Computed values

According to r²SCAN and HSE06, rhombohedral PdSnF6 (R-3) has a strongest infrared line of 539 cm-1, a strongest infrared line's intensity of 809 km/mol, a total infrared intensity of 1974 km/mol and a highest polar longitudinal frequency of 629 cm-1.